crystal & space group & theory & remark & result \\
\hline
Ca$_3$AsP & Pm$\bar{3}$m & PET-OMAD-S (machine-learned potential) & - & conventional cell volume 153.9 Å³; number of atoms in the cell 5 \\
Sb$_2$Se$_3$ & Pnma & PET-MAD-S 1.6+D3(BJ) (machine-learned potential) & - & unit cell volume (20 atoms) 557.5 Å³ \\
K2CePuO4 & P2/m & r2SCAN+U & - & cell volume V 141.4 Å³; number of atoms in the cell 8; volume per atom 17.68 Å³ \\
TlAg$_3$Al$_4$O$_{12}$ & Im$\bar{3}$ & r2SCAN & - & unit cell volume 389.6 Å³; number of formula units Z 2 \\
zinc-blende CdSe & F$\bar{4}$3m & AFQMC & - & volume of the conventional unit cell (8 atoms) 225.3 Å³; volume per atom 28.16 Å³ \\
TaWC$_2$ & P3m1 & PBE & - & unit cell volume 53.97 Å³; number of formula units Z 1 \\
HgSbAs & P3m1 & optB86b-vdW & - & unit cell volume 79.47 Å³; number of formula units Z 1 \\
P2Se5 & Fdd2 & r2SCAN & - & cell volume (Z = 8) 1942 Å³; volume per atom 34.68 Å³ \\
Fe2CoNi & Pmmm & PET-OMat-S (machine-learned potential) & - & unit cell volume 45.03 Å³; number of formula units Z 1; volume per atom 11.26 Å³ \\
Au$_6$Ag$_2$In & C2/m & PBEsol & - & volume of the conventional unit cell (Z = 2) 311.6 Å³ \\
Zn$_2$InPS$_2$ & Pca2$_1$ & r2SCAN+rVV10 & - & cell volume 511.9 Å³; number of formula units Z 4 \\
TiTe2S & P21/m & BEEF-vdW & - & unit-cell volume 205.5 Å³; number of atoms in the cell 8 \\
PtHg & P4/mmm & revPBE+D3 & - & volume of the unit cell (Z = 1) 34.22 Å³ \\
LaAl3 & Cmcm & r2SCAN & - & unit cell volume 362.1 Å³; number of atoms in the cell 16 \\
Sc$_2$Ti$_4$C$_3$ & C2/m & r2SCAN & - & unit-cell volume (18 atoms) 261.4 Å³ \\
CdHgSSe & P3m1 & MS-B86bl & - & cell volume 112.1 Å³; number of formula units Z 1 \\
SrCuIn & C2/m & vdW-DF-cx & doubtful: it relaxed to a cell whose proportions differ from the given one's by over 8% & unit cell volume (Z = 4) 294.6 Å³ \\
Ga$_2$SiS & I$\bar{4}$2d & PBEsol & - & volume of the conventional unit cell 341.1 Å³; number of atoms in the cell 16; volume per atom 21.32 Å³ \\
Na$_2$LiRhH$_6$ & P$\bar{3}$m1 & r2SCAN & - & unit cell volume (Z = 1) 115.3 Å³ \\
K$_2$YAuCl$_6$ & Fm$\bar{3}$m & PW91 & - & unit cell volume (40 atoms) 1226 Å³ \\
RuB2 & Pmmn & PBEsol & - & unit cell volume 53.05 Å³; number of atoms in the cell 6 \\
Hf$_3$NbGa$_2$N$_2$ & P3m1 & PBEsol & - & unit cell volume (8 atoms) 118.5 Å³; volume per atom 14.81 Å³ \\
EuGaTeO$_6$ & P$\bar{3}$1c & r2SCAN & - & cell volume (Z = 2) 228.1 Å³ \\
Li & Im$\bar{3}$m & HSE06 & - & cell volume 41.32 Å³; number of atoms in the cell 2 \\
In$_2$Te$_3$ & I4$_1$md & r2SCAN & - & unit cell volume 847.4 Å³; number of formula units Z 4 \\
Fe$_3$PtNi$_2$ & Cmmm & EAM (force field) & - & unit-cell volume (12 atoms) 138.5 Å³ \\
Cu$_2$In$_2$SSe$_3$ & C2 & PET-MAD-S 1.6 (machine-learned potential) & - & volume of the conventional unit cell 378.9 Å³; number of formula units Z 2; volume per atom 23.68 Å³ \\
Ag$_2$BiGaSe$_4$ & I$\bar{4}$ & PET-MAD-S 1.6 (machine-learned potential) & - & volume of the conventional unit cell 455.2 Å³; number of formula units Z 2 \\
α-Sn & - & SCAN & - & unit cell volume (8 atoms) 282.0 Å³; volume per atom 35.25 Å³ \\
Zr$_3$CN$_2$ & P$\bar{3}$m1 & PBEsol & - & unit cell volume 72.70 Å³; number of formula units Z 1 \\
Pd$_3$Ag & R$\bar{3}$m & PET-OMat-S (machine-learned potential) & - & unit-cell volume (hexagonal axes) 190.2 Å³; number of atoms in the cell 12 \\
Sc$_3$Au$_2$Rh & P4/mmm & PBEsol & - & unit-cell volume 108.0 Å³; number of atoms in the cell 6; volume per atom 17.99 Å³ \\